{"compound": "CdGa₄P₄S", "space_group": "#160", "method": "r2SCAN+rVV10", "unit cell volume (hexagonal axes) [Å³]": 627.3, "number of atoms in the cell": 30, "volume per atom [Å³]": 20.91}